BeCdHgS3 (P3m1)
functional: hybrid DFT (HSE06)
V/N: 21.8 A^3/atom

hexagonal BN, Cu hopping between interstitial positions, q = 0, unpaired electrons: 1
functional: RPA+ on r2SCAN's orbitals
remark: The program warned of lost_moment; this method missed its lab check
migration energy within the (0 0 1) plane: 0.21 eV

La3Y2NpN6 (C2/m)
functional: DFT (r2SCAN)
magnitude of the Np spin magnetic moment with spin-orbit coupling: 2.43 Bohr magnetons

Ga4Al2PSb5 (R3)
functional: DFT (r2SCAN)
reciprocal of the direction-averaged inverse hole effective mass: 0.135 m_e

2H-SrNiO3
functional: r2SCAN+U + spin-orbit coupling
undoped electrical conductivity over relaxation time along the a axis at 900 K: 0.00022 ×10¹⁸ per Ω m s
c-axis electrical conductivity per relaxation time σ/τ of the undoped material at 900 K: 0.00026 ×10¹⁸ per Ω m s

TaNb6Mo (Cmmm)
functional: DFT (r2SCAN)
modulus of rigidity (G): 32.8 GPa
E: 93.1 GPa
transverse contraction ratio: 0.42
calculated density: 9.80 g/cm3
modulus of hydrostatic compression: 188 GPa
A^U: 2.0

Sr2CrAmO6 (P21/c)
functional: r2SCAN+U
hull distance: 22 meV/atom
calculated density: 7.10 g/cm3
formation energy with SOC: -2.956 eV per atom

Zr3Ni12Al (P4/mmm)
functional: DFT (r2SCAN)
N_4d(E_F) of Zr in states/(eV·Zr atom): 0.11
N_3d(E_F) of Ni in states/(eV·Ni atom): 0.32
N_3p(E_F) of Al in states/(eV·Al atom): 0.11

C17H18OS2 (Iba2)
functional: r2SCAN + spin-orbit coupling
spin splitting of the valence band: 0.00 meV
CB spin splitting: 0.00 meV

HfTiS4 (P-3m1)
functional: HSE06+D3(BJ)
calculated min. direct gap: 1.317 eV

L12 Ni3Pd (Pm-3m), double counting: fixed, kelvin: 600
functional: PBEsol+DMFT at 600 K with a fixed double counting, paramagnetic
DMFT bandgap E_g in the PM phase: 0.0 eV
mass enhancement m*/m from DFT+DMFT: 2.10
Sommerfeld parameter γ per f.u. in dynamical mean-field theory (DMFT): 77.3 mJ/(mol K²)
largest screened local moment along one axis from paramagnetic DMFT: 0.40 Bohr magnetons
max. local √⟨m_z²⟩ (DMFT): 1.05 Bohr magnetons

Hg6S5Se (P31m)
functional: DFT (PBEsol)
E_f: -0.22 eV per atom

wurtzite AlN (P63mc), Zn–Ge defect pair (Zn(Al)–Ge(Al))
functional: hybrid DFT (HSE06)
E(+1/0) - E_VBM: 0.41 eV
E_CBM - E(+1/0): 5.19 eV
E(0/−2) - E_VBM: 5.19 eV
E_CBM - E(0/−2): 0.41 eV

Gd2Ge2O7 (P41212)
functional: r2SCAN and HSE06
piezoelectric stress coefficient e_33 maximized over crystal orientation: 0.00 C m⁻²
maximum d_33 over all directions: 0.0 pC/N
largest piezoelectric shear constant d: 1.9 pC/N
hydrostatic piezoelectric strain coefficient (magnitude): 0.0 pC/N
longitudinal piezoelectric g constant maximised over direction: 0.0 mV m/N
maximum thickness-mode electromechanical coupling coefficient k_t²: 0.0 %

LaAuAl6 (P4/mmm)
functional: DFT (r2SCAN)
number of interstitial electrons per formula unit: 0.59

C16H6Cu2N16 (P21/c)
functional: r2SCAN+rVV10 shifted to the HSE06 gap
refractive index n_b at 589 nm: 1.81
index of refraction at 589 nm for light polarized 32° from the c-axis: 1.92
principal refractive index at 589 nm (54° from a): 2.07

Ba3Ta2O7 (Cmmm)
functional: r2SCAN+rVV10
remark: elastically unstable
elastic stiffness constant C11: 237 GPa
elastic stiffness constant C12: 11.7 GPa
elastic stiffness constant C13: 43.0 GPa
elastic stiffness constant C22: 39.2 GPa
elastic stiffness constant C23: 11.3 GPa
elastic stiffness constant C33: 235 GPa

rutile (TiO2), Ti vacancy, in the growth that favours it most
functional: r2SCAN with HSE06 band edges
ΔH_f (E_F = E_VBM + E_g/2): 2.92 eV

laitakarite (Bi4Se3) (R-3m), at 300 K
functional: r2SCAN+rVV10
remark: metallic, and in good metals electrons carry most of the heat; the lattice part leaves out scattering by electrons, so may be too high
lattice heat conductivity: 1.5 W/mK
lattice thermal conductivity κ_pure of isotopically pure material: 1.5 W/mK
polycrystalline lattice thermal conductivity (100 nm grain size): 1.2 W/mK
lattice heat diffusivity: 1.2 mm²/s
C_V: 1.33 MJ/(m³ K)
heat-capacity-weighted anharmonic linewidth (% of frequency): 3.2

CrFePt14 (P4/mmm)
functional: DFT (r2SCAN)
Fermi-level DOS including spin-orbit effects: 1.16 per eV per atom
atomisation energy per atom including spin-orbit effects: 5.17 eV per atom

Y3PdPt2Sn3 (P-62m)
functional: DFT (r2SCAN)
ratio of absorption cross-section to particle volume for a small sphere suspended in water at wavelengths of 400 to 700 nm: 14 μm²/μm³
ratio of absorption cross-section to particle volume for a small sphere suspended in water at wavelengths of 700 to 1350 nm: 3.7 μm²/μm³

FeCoNi6B4 (Amm2)
functional: PET-OMat-S (machine-learned potential)
transverse acoustic velocity v_T in polycrystalline form: 3.503 km s⁻¹
elastic-constant Debye temperature T_D: 567.1 K

C9H11N3O3S2 (P-1)
functional: r2SCAN+rVV10 shifted to the HSE06 gap
refractive index n at 31° from [010] (λ = 589 nm): 1.61
index of refraction at 589 nm for light polarized 35° from the c-axis: 1.91
principal refractive index at 589 nm (47° from a): 2.04

B2 MgPd
functional: DFT (r2SCAN)
reflectivity (450 nm): 53 %
reflectivity (550 nm): 63 %
reflectivity (633 nm): 69 %
reflectivity (650 nm): 70 %